compound	space group	functional	result
Ti₂AlN	P6₃/mmc	revTPSS	unit cell volume (8 atoms) 104.1 Å³
CsRbNa₂Se₂	P4mm	MACE-MPA-0 (machine-learned potential)	unit cell volume (6 atoms) 198.9 Å³
HfSTe	P3̄m1	r²SCAN+rVV10	unit cell volume 157.4 Å³; number of formula units Z 2
Li₁₅Ca₅YF₂₈	P4mm	DFT (r2SCAN)	unit cell volume (49 atoms) 495.4 Å³
LiBiF₆	R3̄	PET-OMat-S (machine-learned potential)	unit cell volume (hexagonal axes) 361.2 Å³; number of atoms in the cell 24
Mo3Co2NiSi3	P3m1	PET-OMat-S (machine-learned potential)	unit cell volume (9 atoms) 129.5 Å³
HfTaS₂Se₂	Cm	r²SCAN+D3(BJ)	unit cell volume (Z = 4) 531.5 Å³
ordered CdSe₀.₂₅Te₀.₇₅	Pm	hybrid DFT (HSE06)	unit cell volume (8 atoms) 269.5 Å³